r²SCAN with HSE06 band edges predicts that a Ca-on-Li antisite defect (CaLi) in orthorhombic Li4Ca(BO3)2 (Pnnm, #58) (at (x, y, z) = (0.17, 0.45, 0), Wyckoff 4g) has a PL band width W(300 K) for hole capture by the 0 state of 0.98 eV.
r²SCAN with HSE06 band edges predicts that a F substitutional on S (FS) in orthorhombic CuAlSeS (I212121, #24) has a PL band width W(300 K) for hole capture by the -1 state of 0.37 eV.
r²SCAN with HSE06 band edges gives a N substitutional on O (NO) in triclinic Na4GeO4 (P-1, #2) (Wyckoff position 2i (0.35, 0.85, 0.93)) a PL band width W(300 K) for hole capture by the -1 state of 0.64 eV.
r²SCAN with HSE06 band edges gives P vacancy in chalcopyrite Ga2AsP (I-42d) (remark: further charges may be stable) an emission FWHM at 300 K for electron capture in charge state +1 of 0.33 eV.